Simulation summary

Calculations on orthorhombic BaY2O4 (barium yttrium oxide) in Pnma with G0W0 from r2SCAN (with r2SCAN's spin-orbit coupling added) yield a calculated least direct gap by G0W0 with spin-orbit coupling of 5.48 eV and a calculated excess of the least direct gap over the band gap by G0W0 with spin-orbit coupling of 0.00 eV. Calculations on chalcopyrite MgSnAs2 with G0W0 from r2SCAN (with r2SCAN's spin-orbit coupling added) yield a calculated least direct gap by G0W0 with spin-orbit coupling of 1.36 eV and a calculated excess of the least direct gap over the band gap by G0W0 with spin-orbit coupling of 0.00 eV. Calculations on BiIn2O3F3 in P-1 with G0W0 from r2SCAN (with r2SCAN's spin-orbit coupling added) yield a calculated least direct gap by G0W0 with spin-orbit coupling of 4.08 eV and a calculated excess of the least direct gap over the band gap by G0W0 with spin-orbit coupling of 0.22 eV. With G0W0 from r2SCAN (with r2SCAN's spin-orbit coupling added), we obtain for monoclinic IrSiSe in P21/c a calculated least direct gap by G0W0 with spin-orbit coupling of 1.69 eV and a calculated excess of the least direct gap over the band gap by G0W0 with spin-orbit coupling of 0.14 eV. Calculations on orthorhombic Bi2WO6 (bismuth tungstate) in Aea2 with G0W0 from r2SCAN (with r2SCAN's spin-orbit coupling added) yield a calculated least direct gap by G0W0 with spin-orbit coupling of 3.62 eV and a calculated excess of the least direct gap over the band gap by G0W0 with spin-orbit coupling of 0.00 eV. Calculations on cubic BaSrInSbO6 in F-43m with G0W0 from r2SCAN (with r2SCAN's spin-orbit coupling added) yield a calculated least direct gap by G0W0 with spin-orbit coupling of 3.44 eV and a calculated excess of the least direct gap over the band gap by G0W0 with spin-orbit coupling of 0.00 eV. Calculations on CaAl12O19 in P63/mmc with G0W0 from r2SCAN yield a calculated least direct gap by G0W0 with spin-orbit coupling of 7.78 eV and a calculated excess of the least direct gap over the band gap by G0W0 with spin-orbit coupling of 0.00 eV. With G0W0 from r2SCAN (with r2SCAN's spin-orbit coupling added), we obtain for trigonal Y2O2(CN2) (yttrium oxycyanamide) in P-3m1 a calculated least direct gap by G0W0 with spin-orbit coupling of 5.94 eV and a calculated excess of the least direct gap over the band gap by G0W0 with spin-orbit coupling of 0.02 eV.